Simulation summary

| formula | theory | remark | EWF [eV] |
|---|---|---|---|
| IrTa gate on amorphous alumina | r2SCAN meta-GGA | a learned potential made the glass; this method failed a lab check: effective work function on HfO₂ | 4.089 |